We ran r²SCAN+rVV10 on rhombohedral (H₃O)HgF₃ in R3̄ and found that its unit cell volume (hexagonal axes) is 485.8 Å³ and its number of formula units Z is 6.

When monoclinic Co₅PtAl₈ in P2/m is calculated with r2SCAN, the unit cell volume (14 atoms) is 182.8 Å³.

When trigonal Ni₂Pd₄Cu₃Sn₃ in P3m1 is calculated with PET-OMat-S (machine-learned potential), the unit cell volume is 181.7 Å³ and the number of atoms in the cell is 12.

When LaY3Co2In2 in Cm is calculated with PET-OMat-S (machine-learned potential), the unit cell volume (16 atoms) is 397.3 Å³ and the volume per atom is 24.83 Å³.